DFT results

compound  symmetry  system  theory  Seebeck coefficient without doping at 600 K [μV/K]
intermetallic Na2ZnPbSn4  P1, no. 1  temperature: 600, bands: hse06  Boltzmann transport at a constant relaxation time (r2SCAN's bands fitted to HSE06's, with spin-orbit coupling)  -10